Task: estimate the r2SCAN result for Ni3Sb5Te (P2/m).
Answer: maximum ρλ over the transport axes 23.4 ×10⁻¹⁶ Ω m²

Q: What does r2SCAN give for Fe5Ta4Ti (P4/mmm, tetragonal)?
A: The maximum ρλ over the transport axes is 12.0 ×10⁻¹⁶ Ω m² and the degree of transport spin polarisation is 56 %.

Q: What does r2SCAN give for NiNbTaP (P2_1/m, monoclinic)?
A: The maximum ρλ over the transport axes is 25.7 ×10⁻¹⁶ Ω m².

Task: estimate the r2SCAN result for titanium (Ti) (R-3m, rhombohedral).
Answer: maximum ρλ over the transport axes 12.3 ×10⁻¹⁶ Ω m²